1. MgIn2S4 (magnesium indium sulfide) (#227): SevenNet-0 (machine-learned potential) unit cell volume 1288 Å³, number of formula units Z 8, volume per atom 23.01 Å³
2. K2PtCl6 (potassium hexachloroplatinate) (#128): PET-OMAD-S (machine-learned potential) volume of the unit cell 462.4 Å³, number of formula units Z 2
3. GdNiO2 (C2/m): r2SCAN+U volume of the conventional unit cell 128.5 Å³, number of formula units Z 2, volume per atom 16.06 Å³
4. ZrP2S6 (#43): GGA-PBEsol unit-cell volume 1971 Å³, number of atoms in the cell 72
5. Mn-Pd-Ni compound MnPdNi2 (#123): r²SCAN volume of the conventional unit cell (Z = 1) 49.89 Å³
6. ZrWGeSi3 (#38): PET-OMAD-S (machine-learned potential) unit-cell volume (Z = 2) 180.3 Å³
7. Ru5GeSi4 (#166): GGA-PBEsol volume of the unit cell (hexagonal axes) 376.6 Å³, number of formula units Z 3
8. Zr-Co compound ZrCo2 (#227): EAM (force field) unit cell volume (Z = 8) 333.0 Å³, volume per atom 13.88 Å³
9. calcite-type gallium borate (#167): GGA-PBEsol cell volume V (hexagonal axes) 258.6 Å³, number of formula units Z 6, volume per atom 8.619 Å³
10. hafnium niobium oxide (HfNbO4) (#119): r²SCAN unit cell volume 162.4 Å³, number of formula units Z 2, volume per atom 13.53 Å³
11. K2NaInAs2 (Ibam): GGA-PBE volume of the conventional unit cell 727.0 Å³, number of atoms in the cell 24
12. lanthanum cobalt arsenide (LaCoAs2) (#129): r²SCAN unit cell volume (Z = 2) 162.2 Å³